DFT results

With r²SCAN, we obtain for Ba₂NiMn₂O₅ [#119] a cell volume (Z = 2) of 302.6 Å³.
Calculations on Ca2HfS4 [I4/mmm] with AM05 yield a volume of the conventional unit cell (Z = 2) of 336.6 Å³.
With r2SCAN+rVV10, we obtain for Sc₆CrS₈ [#139] a cell volume of 550.8 Å³, a number of formula units Z of 2 and a volume per atom of 18.36 Å³.
With r2SCAN+rVV10, we obtain for BaLaAlO₄ [#19] a cell volume V of 413.6 Å³ and a number of formula units Z of 4.
Calculations on PtTe2 [P-3m1] with PBEsol yield a cell volume of 75.56 Å³ and a number of formula units Z of 1.
With r²SCAN, we obtain for YRu2 [P63/mmc] a cell volume (Z = 4) of 211.6 Å³ and a volume per atom of 17.63 Å³.
With SevenNet-0 (machine-learned potential), we obtain for AgZn [#166] a cell volume V (hexagonal axes, Z = 3) of 99.38 Å³.
With MACE-MPA-0 (machine-learned potential), we obtain for TiPtHg [#129] a unit cell volume (Z = 2) of 109.2 Å³ and a volume per atom of 18.21 Å³.
With GFN1-xTB (tight binding), we obtain for BeCu₂I₄ [#121] a unit cell volume (Z = 2) of 426.5 Å³ and a volume per atom of 30.46 Å³.
Calculations on ZrAl₅ [#65] with r²SCAN yield a unit cell volume of 202.4 Å³ and a number of atoms in the cell of 12.
Calculations on V₅S₄ [#87] with PBEsol yield a volume of the unit cell of 244.7 Å³ and a number of atoms in the cell of 18.
With HSE06, we obtain for Li₃NbS₂Se₂ [#35] a unit-cell volume of 469.8 Å³ and a number of atoms in the cell of 16.